Calculated properties

r²SCAN+U predicts that SrZnVF6 [P312, trigonal] has a vibrational entropy (50 K) of 21.6 J/(mol K), a vibrational entropy (100 K) of 70.2 J/(mol K), a vibrational entropy (200 K) of 164.7 J/(mol K), a vibrational entropy (298 K) of 237.6 J/(mol K), a vibrational entropy (600 K) of 383.4 J/(mol K) and a vibrational entropy (1000 K) of 495.9 J/(mol K). PBEsol+DMFT predicts that CdIrNiPb [F-43m] has an electronic heat capacity coefficient γ of 9.432 mJ/(mol K²). PBEsol+DMFT gives Ti3Ir2Pt [P4/mmm, tetragonal] an electronic heat capacity coefficient γ of 17.574 mJ/(mol K²). PBEsol+DMFT gives ZrNbSb [Pnma] an electronic heat capacity coefficient γ of 4.320 mJ/(mol K²).